{"compound": "Eu(SCN)2", "space_group": "C2/c, No. 15", "method": "r2SCAN meta-GGA", "CV at 50 K [J/(mol K)]": 43.4, "CV at 100 K [J/(mol K)]": 80.5, "CV at 200 K [J/(mol K)]": 114.1, "CV at 298 K [J/(mol K)]": 130.9, "CV at 600 K [J/(mol K)]": 151.9, "CV at 1000 K [J/(mol K)]": 163.1}